Calculated properties

formula & space group & system & theory & remark & surface energy σ [J/m2] \\
\hline
Ta3AlC & #63 & (010)-oriented surface, top layer Al, then 2 Ta & r2SCAN meta-GGA & - & 2.6 \\
CoNi5 & #123 & (101)-oriented surface, 11.9 Å film & CHGNet 0.3.0 (machine-learned potential) & - & 2.0 \\
ZnAlBiTe & #160 & (11-20)-oriented surface & r2SCAN+rVV10 & - & 0.5 \\
KLuTe2 & #166 & (0001)-oriented surface & r2SCAN meta-GGA & - & 0.4 \\
NaBa2Th2Os6Si6 & #139 & (001)-oriented surface & r2SCAN meta-GGA & - & 0.2 \\
sodium hexafluoroantimonate(V) & #225 & (110)-oriented surface, top layer 2 F, then NaSbF2 & r2SCAN meta-GGA & - & 0.2 \\
Y4PtIn & #216 & (111)-oriented surface & r2SCAN meta-GGA & - & 1.1 \\
La2PdAl2 & #12 & (001)-oriented surface, 9.2 Å film & r2SCAN meta-GGA & doubtful: the cells may differ in a second way, such as a distortion that only some of them made, so their differences needn't come from the stated change & 1.0 \\
Ba3Ir2O9 & #166 & (10-17)-oriented surface & r2SCAN meta-GGA & - & 0.7 \\
La2CuNiO5 & #15 & (011)-oriented surface & r2SCAN+U & - & 1.0 \\
tetragonal sodium thiophosphate & - & (110)-oriented surface & r2SCAN+rVV10 & - & 0.5 \\
Ag3AuF8 & C222 & (011) surface, ending in F over 3 F & r2SCAN meta-GGA & - & 0.4 \\
Lu3Cu4Si4 & Immm & (121) surface, ending in Cu over Si & r2SCAN meta-GGA & - & 1.5 \\
Y4Ag2ZnAl & #166 & (10-10)-oriented surface, 5.8 Å film & HSE06 hybrid DFT & doubtful: it includes the strain energy of another functional's geometry & 1.2 \\
Y3Al & Pm-3m & (311) surface, 8.5 Å film & PET-MAD-S 1.6 (machine-learned potential) & - & 1.2 \\
Y6BSe3S2 & #12 & (010)-oriented surface, top layer SeS, then 2 Y & r2SCAN meta-GGA & - & 1.0 \\